DFT results

* orthorhombic AgK2IO6 in Cmmm, no. 65: r2SCAN net magnetization 0.00 μ_B/atom
* BaCu2TiSe4 in Ama2: HSEsol net magnetization 0.00 μ_B/atom
* Th3CdN in Pm-3m: r2SCAN net magnetization 0.00 μ_B/atom
* orthorhombic LaEuFe2O6 (lanthanum europium iron oxide) in Pmn21, no. 31: HSE06 net magnetization 0.60 μ_B/atom
* monoclinic CdMnWI7 (cadmium manganese tungsten iodide) in C2, no. 5: r2SCAN+U+rVV10 net magnetization 0.00 μ_B/atom
* Sr2CdGe in Fm-3m: r2SCAN net magnetization 0.00 μ_B/atom
* rhombohedral Cs-Ba-Au-Sn compound Cs3Ba5Au10Sn2 in R-3m, no. 166: PBE net magnetization 0.00 μ_B/atom
* VCl2F2 in I4/mmm: r2SCAN+rVV10 net magnetization 0.00 μ_B/atom
* triclinic Na4TeO5 in P-1, no. 2: r2SCAN net magnetization 0.00 μ_B/atom
* cubic Li-Ag-Bi compound Li2AgBi in F-43m, no. 216: r2SCAN+rVV10 net magnetization 0.00 μ_B/atom
* Zn2Al2SbN5 in C2: r2SCAN net magnetization 0.00 μ_B/atom
* rhombohedral Th-Os-Al compound ThOs2Al in R-3m, no. 166: PBEsol net magnetization 0.00 μ_B/atom
* monoclinic Mo2LiSbO8 in C2/c, no. 15: r2SCAN net magnetization 0.00 μ_B/atom
* orthorhombic iron sesquioxide in Cmce, no. 64: r2SCAN+U net magnetization 0.00 μ_B/atom [experiment: Fe2O3 (γ (maghemite)): saturation moment per atom 0.478 μB (0 K)]
* tetragonal Zr4CuP (zirconium copper phosphide) in P4/mcc, no. 124: r2SCAN net magnetization 0.00 μ_B/atom
* hexagonal La3MnSb5 (lanthanum manganese antimonide) in P63/mcm, no. 193: r2SCAN+rVV10 net magnetization 0.42 μ_B/atom